Simulation summary

monoclinic ZrO2 in P21/c, Si on Zr's site next to a vacancy of Zr
functional: PBE0
remark: the host may rearrange around Si_Zr–v_Zr(0); Si_Zr–v_Zr(-4) may not be converged
(4−/0) transition level above the valence band: 2.07 eV

Bi3In5S12 in C2/m, Sn-for-In substitution, Wyckoff position 4i (0.4, 0, 0.01)
functional: DD-RSH-CAM
(−/+) transition level above the valence band: 1.70 eV
(−/+) transition level below the conduction band: 0.53 eV

polar orthorhombic hafnium(IV) oxide in Pca2_1, Hf vacancy
functional: HSE06 hybrid DFT
remark: the host may rearrange around v_Hf(-1); v_Hf can rearrange into a lower defect
(2−/−) double acceptor level above the valence band: 1.88 eV
(2−/−) double acceptor level below the conduction band: 4.20 eV

BaSi4O9 in P321, interstitial Si
functional: HSE06 hybrid DFT
remark: further charges may be stable
(2−/−) double acceptor level above the valence band: 5.32 eV
(2−/−) double acceptor level below the conduction band: 1.13 eV

WMoSe2S2 in P-6m2, Nb-for-Mo substitution
functional: r2SCAN+rVV10 with HSE06 band edges
(−/0) acceptor level above the valence band: 0.09 eV
(−/0) acceptor level below the conduction band: 1.17 eV

La2ScAlO6 in P2_1/c, O vacancy, crystallographic site 4e, x/a = 0.19, y/b = 0.01, z/c = 0.26
functional: r2SCAN with HSE06 band edges
(+/2+) double donor level above the valence band: 3.25 eV
(+/2+) double donor level below the conduction band: 2.66 eV
(0/+) donor level above the valence band: 4.09 eV
(0/+) donor level below the conduction band: 1.82 eV
(−/0) acceptor level above the valence band: 5.45 eV
(−/0) acceptor level below the conduction band: 0.46 eV

MgCd4Te5 in I-4m2, Te on Cd's site, site 4e at 0 0 0.4
functional: HSE06 hybrid DFT
(+/2+) double donor level above the valence band: 0.24 eV
(+/2+) double donor level below the conduction band: 1.62 eV
(0/+) donor level above the valence band: 0.45 eV
(0/+) donor level below the conduction band: 1.41 eV
(2−/0) transition level above the valence band: 1.44 eV
(2−/0) transition level below the conduction band: 0.42 eV

Ga2SiSe in I-42d, Se vacancy
functional: DD-RSH-CAM
remark: further charges may be stable
(0/2+) transition level above the valence band: 0.57 eV
(0/2+) transition level below the conduction band: 1.25 eV
(2−/0) transition level above the valence band: 1.17 eV
(2−/0) transition level below the conduction band: 0.66 eV

stannite CZGeSe, N-for-Se substitution
functional: r2SCAN with HSE06 band edges
remark: further charges may be stable
(−/0) acceptor level above the valence band: 0.17 eV
(−/0) acceptor level below the conduction band: 0.64 eV

Ba3Al3As5 in R-3c, O on As's site, site 18e at 0.63 0 0.25
functional: r2SCAN+rVV10 with HSE06 band edges
(−/+) transition level above the valence band: 1.49 eV
(−/+) transition level below the conduction band: 0.46 eV

KZn4P3 in R-3m, Li-for-Zn substitution, direct coordinates 0 0 0.2, Wyckoff symbol 6c
functional: HSE06 hybrid DFT
(−/0) acceptor level above the valence band: 0.01 eV
(−/0) acceptor level below the conduction band: 1.19 eV

Ba2Ca(BO3)2 in C2/m, Ba-on-Ca antisite defect
functional: r2SCAN with HSE06 band edges
(−/0) acceptor level above the valence band: 5.42 eV

Na2HgO2 in I4/mmm, Na vacancy
functional: r2SCAN with HSE06 band edges
remark: further charges may be stable
(−/0) acceptor level above the valence band: 0.88 eV
(−/0) acceptor level below the conduction band: 2.07 eV

2H-aluminium nitride, complex formed by a Li-for-Al substitution and H at an interstitial site
functional: r2SCAN meta-GGA
(0/+) donor level above the valence band: 0.09 eV
(−/0) acceptor level above the valence band: 0.59 eV
(3−/−) transition level above the valence band: 4.40 eV

bridgmanite (magnesium metasilicate), P-for-Si substitution
functional: HSE06 hybrid DFT
(−/+) transition level above the valence band: 5.58 eV
(−/+) transition level below the conduction band: 2.35 eV

Cd3BeS4 in I-42m, Cd vacancy, position 2a, x/a = 0, y/b = 0, z/c = 0
functional: r2SCAN with HSE06 band edges
(2−/−) double acceptor level above the valence band: 1.33 eV
(2−/−) double acceptor level below the conduction band: 1.38 eV

2H-copper scandium oxide, Sm-for-Cu substitution
functional: r2SCAN with HSE06 band edges
remark: 4f levels left out
(0/2+) transition level above the valence band: 2.33 eV
(0/2+) transition level below the conduction band: 1.33 eV

monoclinic Bi2Te2O5(TeO3)2, H at an interstitial site
functional: DD-RSH-CAM
(−/+) transition level above the valence band: 3.65 eV
(−/+) transition level below the conduction band: 1.17 eV

beta-Si3N4 in P63/m, C on Si's site next to Hf on Si's site
functional: HSE06 hybrid DFT
(0/+) donor level above the valence band: 0.71 eV
(0/+) donor level below the conduction band: 5.06 eV
(−/0) acceptor level above the valence band: 3.51 eV
(−/0) acceptor level below the conduction band: 2.27 eV
(2−/−) double acceptor level above the valence band: 3.90 eV
(2−/−) double acceptor level below the conduction band: 1.87 eV

CuScS2 in P3m1, vanadium-for-Sc substitution
functional: HSE06 hybrid DFT
(−/0) acceptor level above the valence band: 0.70 eV
(−/0) acceptor level below the conduction band: 1.19 eV

ZnInGaO4 in R3m, interstitial Na
functional: HSE06 hybrid DFT
(0/+) donor level above the valence band: 3.01 eV
(0/+) donor level below the conduction band: 0.03 eV

Cu2MgGeTe4 in I-42m, Al-for-Mg substitution
functional: r2SCAN+rVV10 with HSE06 band edges
(0/+) donor level above the valence band: 0.85 eV
(0/+) donor level below the conduction band: 0.03 eV

Sc2TeS2 in Immm, Mg-for-Sc substitution
functional: r2SCAN+rVV10 with HSE06 band edges
remark: further charges may be stable
(−/0) acceptor level above the valence band: 0.05 eV
(−/0) acceptor level below the conduction band: 1.47 eV

MgTeO4 in P2/c, O vacancy, at (x, y, z) = (0.24, 0.12, 0.59), Wyckoff 4g
functional: r2SCAN with HSE06 band edges
remark: further charges may be stable
(+/2+) double donor level above the valence band: 1.01 eV
(+/2+) double donor level below the conduction band: 2.60 eV
(0/+) donor level above the valence band: 1.40 eV
(0/+) donor level below the conduction band: 2.21 eV